Simulation summary

r2SCAN+rVV10 run on cubic Ca₂PCl (Fd3̄m, #227) finished: magnetic moment per formula unit = 0.00 μB
HSE run on tetragonal sodium manganese phosphide (NaMnP) (P4/nmm, #129) (remark: other calculations of this phase find no net moment) finished: magnetic moment per formula unit = 2.73 μB
r2SCAN+U run on ZnCoFe4O8 (R3m) finished: magnetic moment per formula unit = 13.00 μB
r2SCAN+rVV10 run on PbHg6Al8Te20 (I-4) finished: magnetic moment per formula unit = 0.00 μB
r2SCAN+rVV10 run on LiAgAl2Te4 (I-4) finished: magnetic moment per formula unit = 0.00 μB
HSEsol run on trigonal rubidium silver selenide (RbAg₃Se₂) (P3̄m1, #164) finished: magnetic moment per formula unit = 0.00 μB
r²SCAN run on cubic nickel manganese sulfide (NiMn₅S₈) (F4̄3m, #216) finished: magnetic moment per formula unit = 9.00 μB
GGA-PBEsol run on cubic SrVO3 (Pm-3m) (remark: doubtful) finished: magnetic moment per formula unit = 0.27 μB
optB88-vdW run on Ti2AlC MAX phase (P63/mmc) finished: magnetic moment per formula unit = 0.00 μB
r²SCAN run on tetragonal intermetallic TiMnCo₆ (P4/mmm, #123) (remark: doubtful; another spin order may be lower) finished: magnetic moment per formula unit = 11.57 μB
r²SCAN run on orthorhombic cerium cobalt boride (CeCoB₄) (Pbam, #55) finished: magnetic moment per formula unit = 0.00 μB
r²SCAN run on tetragonal intermetallic Fe₄Co₃Pd (I4/mmm, #139) (remark: doubtful: it relaxed to a cell whose proportions differ from the given one's by over 8%; another spin order may be lower) finished: magnetic moment per formula unit = 18.19 μB
r²SCAN run on MnRhAl2 (P4/mmm) finished: magnetic moment per formula unit = 2.58 μB
r2SCAN+rVV10 run on NbVO5 (Pnma) finished: magnetic moment per formula unit = 0.00 μB
SCAN run on rhombohedral intermetallic TiCoAl₂ (R3̄m, #166) (remark: another spin order may be lower) finished: magnetic moment per formula unit = 2.01 μB
HSE run on orthorhombic intermetallic ScTiAg₂ (Pmma, #51) (remark: another spin order may be lower) finished: magnetic moment per formula unit = 1.66 μB
DFT-LDA run on cubic intermetallic VMnFeMg (P4̄3m, #215) (remark: doubtful; another spin order may be lower) finished: magnetic moment per formula unit = 2.96 μB
r2SCAN+U run on rhombohedral lithium molybdenum oxide (LiMoO₂) (R3̄m, #166) finished: magnetic moment per formula unit = 0.00 μB
r2SCAN+U run on trigonal sodium cobalt aluminum oxide (Na₃Co₂AlO₆) (P3̄m1, #164) finished: magnetic moment per formula unit = 0.00 μB
r²SCAN run on orthorhombic intermetallic Ti₃Pd₃Pt₂ (Pmmm, #47) finished: magnetic moment per formula unit = 0.00 μB
r2SCAN+rVV10 run on KAlPH (P3m1) finished: magnetic moment per formula unit = 0.00 μB
r²SCAN run on monoclinic intermetallic Fe₂Pt₈Au (C2/m, #12) finished: magnetic moment per formula unit = 9.3 μB
r2SCAN+U run on monoclinic silver iron platinum oxide (AgFePtO₄) (P2/m, #10) finished: magnetic moment per formula unit = 0.00 μB
HSE run on tetragonal dysprosium manganese germanide (DyMn₂Ge₂) (I4/mmm, #139) (remark: other calculations of this phase find no net moment) finished: magnetic moment per formula unit = 12.37 μB